r2SCAN meta-GGA run on orthorhombic Y₃MgPd₂CuAl₂ (Amm2) finished: elastic constant C11 = 118 GPa, elastic constant C12 = 77.7 GPa, elastic constant C13 = 77.8 GPa, elastic constant C22 = 129 GPa, elastic constant C23 = 52.9 GPa, elastic constant C33 = 125 GPa
r²SCAN+rVV10 with HSE06 band edges run on Hf₃Te₂(001) on an AgScSe₂(10-12) substrate (remark: this method failed a lab check: a barrier's change between two metals on one substrate) finished: n-SBH = 0.76 eV, p-SBH = 0.59 eV
r2SCAN meta-GGA run on monoclinic MgCd₂ZnSb₄ (Pc) finished: heat of formation = -0.16 eV atom⁻¹
r²SCAN + SOC run on orthorhombic Y₃AsS₆ (Cmc2₁) finished: r2SCAN E_g w/ SOC = 1.93 eV